1. amorphous C67H33 at 2.518 g/cm³: r2SCAN+rVV10 (remark: a learned potential made the glass) Young's modulus (Y) 403.302 GPa, ⟨CN⟩ 3.631, mean bond distance 1.502 Å, E_form 0.290 eV per atom, pressure 19.554 GPa
2. InAu2Ca [Fm-3m]: r2SCAN+rVV10 volume 21 Å3/atom
3. Al2GaBSb4 [Pmm2]: BEEF-vdW wavenumber of the lowest-lying optical phonon at the Brillouin zone centre (negative if imaginary) 40.51 cm-1
4. Au6Ag5Pd [C2/m]: r2SCAN C_abs/V of a small sphere in water (400–700 nm) 35 μm²/μm³, C_abs/V of a small sphere in water (700–1350 nm) 1.8 μm²/μm³